1. RbNa2MnI6 (space group P1): r2SCAN+U+rVV10 calculated Eg (with SOC) 0.00 eV
2. LaIn0.875Y0.125O3 (space group Pnma, No. 62), disordered solid solution: hybrid DFT (HSE06) calculated Eg (with SOC) 4.58 eV, calculated bandgap bowing coefficient b -0.02 eV
3. monoclinic MgAu6Ge2 (space group C2/m, No. 12): DFT (r2SCAN) calculated Eg (with SOC) 0.00 eV
4. Y3IrIn (space group Fmmm): DFT (r2SCAN) calculated Eg (with SOC) 0.00 eV